Computed values

Y3Os (Pnma)
functional: r2SCAN meta-GGA
resistivity times mean free path along worst axis: 35.4 ×10⁻¹⁶ Ω m²

BaPdIn4 (Pmma)
functional: r2SCAN meta-GGA
resistivity times mean free path along worst axis: 26.6 ×10⁻¹⁶ Ω m²

Mn4Co8Ga3Ge (R-3m)
functional: r2SCAN meta-GGA
resistivity times mean free path along worst axis: 18.6 ×10⁻¹⁶ Ω m²
spin polarisation of current: 56 %

Zr6Pt2C (P2_1/c)
functional: r2SCAN meta-GGA
resistivity times mean free path along worst axis: 57.8 ×10⁻¹⁶ Ω m²

Ti6WIn (R-3m)
functional: r2SCAN meta-GGA
resistivity times mean free path along worst axis: 46.7 ×10⁻¹⁶ Ω m²

PuB4 (P4/mbm)
functional: r2SCAN meta-GGA
resistivity times mean free path along worst axis: 162 ×10⁻¹⁶ Ω m²

Sc4VRu5 (P4/mmm)
functional: r2SCAN meta-GGA
resistivity times mean free path along worst axis: 20.3 ×10⁻¹⁶ Ω m²

HfTiFeRu (P4mm)
functional: r2SCAN meta-GGA
resistivity times mean free path along worst axis: 29.2 ×10⁻¹⁶ Ω m²

La2HfRh4As3 (P-4m2)
functional: r2SCAN meta-GGA
resistivity times mean free path along worst axis: 45.1 ×10⁻¹⁶ Ω m²

La2Th (I4/mmm)
functional: r2SCAN meta-GGA
resistivity times mean free path along worst axis: 15.7 ×10⁻¹⁶ Ω m²

U2AsON (P3m1)
functional: r2SCAN meta-GGA
resistivity times mean free path along worst axis: 178 ×10⁻¹⁶ Ω m²
spin polarisation of current: 100 %

La2CoN3 (Immm)
functional: r2SCAN meta-GGA
resistivity times mean free path along worst axis: 273 ×10⁻¹⁶ Ω m²
spin polarisation of current: -48 %

Sc4AuSbO (Cmcm)
functional: r2SCAN meta-GGA
resistivity times mean free path along worst axis: 94.9 ×10⁻¹⁶ Ω m²

Y3RhTe (P2_1/m)
functional: r2SCAN+rVV10
resistivity times mean free path along worst axis: 43.9 ×10⁻¹⁶ Ω m²

Ti3CrGa2C2 (P3m1)
functional: r2SCAN meta-GGA
resistivity times mean free path along worst axis: 104 ×10⁻¹⁶ Ω m²

SrAu5Zn2 (Immm)
functional: r2SCAN meta-GGA
resistivity times mean free path along worst axis: 20.6 ×10⁻¹⁶ Ω m²

Hf4PtZn3 (Pmm2)
functional: r2SCAN meta-GGA
resistivity times mean free path along worst axis: 47.5 ×10⁻¹⁶ Ω m²

MnPt3Ga2 (C2/m)
functional: r2SCAN meta-GGA
resistivity times mean free path along worst axis: 43.5 ×10⁻¹⁶ Ω m²

Cu3Au12Zn (P4/mmm)
functional: r2SCAN meta-GGA
resistivity times mean free path along worst axis: 11.1 ×10⁻¹⁶ Ω m²

YRh6In5 (Cmmm)
functional: r2SCAN meta-GGA
resistivity times mean free path along worst axis: 28.0 ×10⁻¹⁶ Ω m²

Ba2Pd12Bi7 (P-3)
functional: r2SCAN meta-GGA
resistivity times mean free path along worst axis: 30.5 ×10⁻¹⁶ Ω m²

La2Rh (Pnma)
functional: r2SCAN meta-GGA
resistivity times mean free path along worst axis: 24.7 ×10⁻¹⁶ Ω m²

Ti3CTe3 (P21/m)
functional: r2SCAN+rVV10
resistivity times mean free path along worst axis: 337 ×10⁻¹⁶ Ω m²

Ca2RhP (R3m)
functional: r2SCAN+rVV10
resistivity times mean free path along worst axis: 163 ×10⁻¹⁶ Ω m²